Calculated properties

HoRbO2 (R-3m); r2SCAN meta-GGA; phonon contribution to the Helmholtz free energy (T = 50 K): 44 meV atom⁻¹; phonon contribution to the Helmholtz free energy (T = 100 K): 41 meV atom⁻¹; phonon contribution to the Helmholtz free energy (T = 200 K): 26 meV atom⁻¹; phonon contribution to the Helmholtz free energy (T = 298 K): 1 meV atom⁻¹; phonon contribution to the Helmholtz free energy (T = 600 K): -114 meV atom⁻¹; phonon contribution to the Helmholtz free energy (T = 1000 K): -325 meV atom⁻¹
lithium dihydrogen phosphite (LiH2PO3) (Pna21); r2SCAN meta-GGA; phonon contribution to the Helmholtz free energy (T = 50 K): 145 meV atom⁻¹; phonon contribution to the Helmholtz free energy (T = 100 K): 144 meV atom⁻¹; phonon contribution to the Helmholtz free energy (T = 200 K): 137 meV atom⁻¹; phonon contribution to the Helmholtz free energy (T = 298 K): 126 meV atom⁻¹; phonon contribution to the Helmholtz free energy (T = 600 K): 65 meV atom⁻¹; phonon contribution to the Helmholtz free energy (T = 1000 K): -59 meV atom⁻¹
CsCl-type PdCa (Pm-3m); r2SCAN meta-GGA; phonon contribution to the Helmholtz free energy (T = 50 K): 21 meV atom⁻¹; phonon contribution to the Helmholtz free energy (T = 100 K): 14 meV atom⁻¹; phonon contribution to the Helmholtz free energy (T = 200 K): -13 meV atom⁻¹; phonon contribution to the Helmholtz free energy (T = 298 K): -52 meV atom⁻¹; phonon contribution to the Helmholtz free energy (T = 600 K): -214 meV atom⁻¹; phonon contribution to the Helmholtz free energy (T = 1000 K): -490 meV atom⁻¹
alpha′-InAg3; r2SCAN meta-GGA; phonon contribution to the Helmholtz free energy (T = 50 K): 16 meV atom⁻¹; phonon contribution to the Helmholtz free energy (T = 100 K): 9 meV atom⁻¹; phonon contribution to the Helmholtz free energy (T = 200 K): -22 meV atom⁻¹; phonon contribution to the Helmholtz free energy (T = 298 K): -64 meV atom⁻¹; phonon contribution to the Helmholtz free energy (T = 600 K): -239 meV atom⁻¹; phonon contribution to the Helmholtz free energy (T = 1000 K): -531 meV atom⁻¹
K4UO10P2 (P42/nmc); r2SCAN meta-GGA; phonon contribution to the Helmholtz free energy (T = 50 K): 69 meV atom⁻¹; phonon contribution to the Helmholtz free energy (T = 100 K): 66 meV atom⁻¹; phonon contribution to the Helmholtz free energy (T = 200 K): 51 meV atom⁻¹; phonon contribution to the Helmholtz free energy (T = 298 K): 29 meV atom⁻¹; phonon contribution to the Helmholtz free energy (T = 600 K): -74 meV atom⁻¹; phonon contribution to the Helmholtz free energy (T = 1000 K): -265 meV atom⁻¹
potassium fluorohafnate (K2HfF6) (C2/c); r2SCAN meta-GGA; phonon contribution to the Helmholtz free energy (T = 50 K): 46 meV atom⁻¹; phonon contribution to the Helmholtz free energy (T = 100 K): 43 meV atom⁻¹; phonon contribution to the Helmholtz free energy (T = 200 K): 29 meV atom⁻¹; phonon contribution to the Helmholtz free energy (T = 298 K): 5 meV atom⁻¹; phonon contribution to the Helmholtz free energy (T = 600 K): -106 meV atom⁻¹; phonon contribution to the Helmholtz free energy (T = 1000 K): -312 meV atom⁻¹
teepleite (Na2BO4H4Cl); r2SCAN meta-GGA; phonon contribution to the Helmholtz free energy (T = 50 K): 157 meV atom⁻¹; phonon contribution to the Helmholtz free energy (T = 100 K): 155 meV atom⁻¹; phonon contribution to the Helmholtz free energy (T = 200 K): 148 meV atom⁻¹; phonon contribution to the Helmholtz free energy (T = 298 K): 134 meV atom⁻¹; phonon contribution to the Helmholtz free energy (T = 600 K): 64 meV atom⁻¹; phonon contribution to the Helmholtz free energy (T = 1000 K): -73 meV atom⁻¹
Ge3O4 (P42/mbc); r2SCAN meta-GGA; phonon contribution to the Helmholtz free energy (T = 50 K): 65 meV atom⁻¹; phonon contribution to the Helmholtz free energy (T = 100 K): 63 meV atom⁻¹; phonon contribution to the Helmholtz free energy (T = 200 K): 54 meV atom⁻¹; phonon contribution to the Helmholtz free energy (T = 298 K): 37 meV atom⁻¹; phonon contribution to the Helmholtz free energy (T = 600 K): -51 meV atom⁻¹; phonon contribution to the Helmholtz free energy (T = 1000 K): -224 meV atom⁻¹
Bi4AgF13 (I-4); r2SCAN meta-GGA; phonon contribution to the Helmholtz free energy (T = 50 K): 39 meV atom⁻¹; phonon contribution to the Helmholtz free energy (T = 100 K): 35 meV atom⁻¹; phonon contribution to the Helmholtz free energy (T = 200 K): 18 meV atom⁻¹; phonon contribution to the Helmholtz free energy (T = 298 K): -9 meV atom⁻¹; phonon contribution to the Helmholtz free energy (T = 600 K): -133 meV atom⁻¹; phonon contribution to the Helmholtz free energy (T = 1000 K): -356 meV atom⁻¹
gallium triiodide (GaI3) (P21/c); r²SCAN+rVV10; phonon contribution to the Helmholtz free energy (T = 50 K): 15 meV atom⁻¹; phonon contribution to the Helmholtz free energy (T = 100 K): 5 meV atom⁻¹; phonon contribution to the Helmholtz free energy (T = 200 K): -31 meV atom⁻¹; phonon contribution to the Helmholtz free energy (T = 298 K): -79 meV atom⁻¹; phonon contribution to the Helmholtz free energy (T = 600 K): -269 meV atom⁻¹; phonon contribution to the Helmholtz free energy (T = 1000 K): -581 meV atom⁻¹
NaTiO(AsO4) (P21/c); r2SCAN meta-GGA; phonon contribution to the Helmholtz free energy (T = 50 K): 72 meV atom⁻¹; phonon contribution to the Helmholtz free energy (T = 100 K): 71 meV atom⁻¹; phonon contribution to the Helmholtz free energy (T = 200 K): 62 meV atom⁻¹; phonon contribution to the Helmholtz free energy (T = 298 K): 46 meV atom⁻¹; phonon contribution to the Helmholtz free energy (T = 600 K): -38 meV atom⁻¹; phonon contribution to the Helmholtz free energy (T = 1000 K): -204 meV atom⁻¹
MoYCa2O6 (P21/c); r²SCAN+U; phonon contribution to the Helmholtz free energy (T = 50 K): 60 meV atom⁻¹; phonon contribution to the Helmholtz free energy (T = 100 K): 58 meV atom⁻¹; phonon contribution to the Helmholtz free energy (T = 200 K): 48 meV atom⁻¹; phonon contribution to the Helmholtz free energy (T = 298 K): 31 meV atom⁻¹; phonon contribution to the Helmholtz free energy (T = 600 K): -61 meV atom⁻¹; phonon contribution to the Helmholtz free energy (T = 1000 K): -239 meV atom⁻¹